First-principles data

[r2SCAN+rVV10] La6YS8 (space group Fm-3m): unit-cell volume = 1587 Å³, number of atoms in the cell = 60
[r2SCAN] NaSbN2 (space group No. 141): unit-cell volume (16 atoms) = 193.8 Å³
[r2SCAN] Mn2NiN3 (space group No. 71): unit-cell volume = 106.3 Å³, number of formula units Z = 2, volume per atom = 8.860 Å³
[PBE] MoSi2-type CuHf2 (space group No. 139): unit-cell volume = 113.5 Å³, number of formula units Z = 2, volume per atom = 18.91 Å³
[r2SCAN+SOC] Zn4YCa (space group No. 71): unit-cell volume (12 atoms) = 246.6 Å³, volume per atom = 20.55 Å³
[r2SCAN+rVV10] BeGeW2Te6 (space group No. 4): unit-cell volume = 1066 Å³, number of atoms in the cell = 40
[r2SCAN] ZnCu2Ba (space group No. 160): unit-cell volume (hexagonal axes, 12 atoms) = 268.7 Å³, volume per atom = 22.39 Å³
[r2SCAN] Nb4Ta2Ti5 (space group No. 12): unit-cell volume = 390.3 Å³, number of atoms in the cell = 22
[SevenNet-l3i5 (machine-learned potential)] PtTe (space group No. 166): unit-cell volume (hexagonal axes) = 283.8 Å³, number of formula units Z = 6
[PBE0+SOC] Ga2AgPTe2 (space group No. 119): unit-cell volume (12 atoms) = 323.0 Å³
[r2SCAN] Si3ON3H (space group No. 4): unit-cell volume = 188.3 Å³, number of atoms in the cell = 16
[PET-OMAD-S (machine-learned potential)] BC8 C: unit-cell volume = 88.09 Å³, number of atoms in the cell = 16
[r2SCAN] CrW5V4 (space group No. 123): unit-cell volume = 142.5 Å³, number of atoms in the cell = 10
[r2SCAN] B2 InPd: unit-cell volume (2 atoms) = 34.92 Å³
[PET-OMat-S (machine-learned potential)] Ga2NiRhSr (space group No. 119): unit-cell volume = 190.6 Å³, number of formula units Z = 2
[r2SCAN+rVV10] MgLi3TeCl3 (space group No. 160): unit-cell volume (hexagonal axes) = 572.4 Å³, number of formula units Z = 3